Formula	Space group	Case	Functional	Remark	Result
Pm-3n Mo3Si(100) on P63mc AlN(10-10)	-	-	r2SCAN+rVV10	-	shortest distance across 2.03 Å; interface dipole 0.341 eV
Cd2Os(CN)6	P-31m, trigonal	-	r2SCAN	-	formation energy 0.10 eV per atom
Ca2N2F	C2/c, monoclinic	-	r2SCAN	-	formation energy -1.76 eV per atom
Zr2IrAs	P21/m, monoclinic	-	r2SCAN	-	states at the Fermi level 0.57 per eV per atom
KBaCrCl6	P-31c, trigonal	-	HSE06	-	calculated least direct gap 4.17 eV
monoclinic HfO2	P21/c, monoclinic	N interstitial (N_i), at the defect's most favorable μ limit	r2SCAN with HSE06 band edges	further charges may be stable	formation energy with Fermi level in mid gap 5.27 eV
Ge	-	interstitial Sb diffusion, q=+1	r2SCAN	-	migration barrier (in all three dimensions) 0.80 eV
LaPuO5	C2/c, monoclinic	-	r2SCAN+U	-	volume 16.8 Å³ per atom